Computed values

Compound	Symmetry	Functional	Result
HfN	Immm, no. 71	PET-OMat-S (machine-learned potential)	volume of the unit cell (Z = 2) 46.60 Å³
YRhP	I4₁md, no. 109	r2SCAN	volume of the unit cell (Z = 4) 221.6 Å³
RbKAuAs	P2₁/m, no. 11	r2SCAN	volume of the unit cell 249.9 Å³; number of formula units Z 2; volume per atom 31.24 Å³
AgCu₄NiSn₂	Amm2, no. 38	MACE-MPA-0 (machine-learned potential)	volume of the unit cell (16 atoms) 240.4 Å³; volume per atom 15.02 Å³
Cu₆AuSn	P6̄m2, no. 187	HISS	volume of the unit cell (Z = 1) 110.6 Å³
ScAl₃N₄	R3m, no. 160	r²SCAN+D3(BJ)-ATM	volume of the unit cell (hexagonal axes) 271.4 Å³; number of atoms in the cell 24
tetragonal perovskite PbVO₃	-	r²SCAN+U	volume of the unit cell (Z = 1) 68.50 Å³
Mg₃La₃CuAu₂Zn₃	Imm2, no. 44	PBEsol	volume of the unit cell 510.7 Å³; number of formula units Z 2
Al2PAs	P1	SevenNet-0 (machine-learned potential)	volume of the unit cell 353.7 Å³; number of formula units Z 4
Sr₂V₂AsO₃	P2/c, no. 13	r2SCAN	volume of the unit cell (32 atoms) 491.8 Å³
Sc₁₀Sb₃As₅Se₂	Pm, no. 6	HSE06	volume of the unit cell 436.5 Å³; number of atoms in the cell 20
half-Heusler MgPdSb	-	r2SCAN	volume of the unit cell 249.4 Å³; number of atoms in the cell 12; volume per atom 20.78 Å³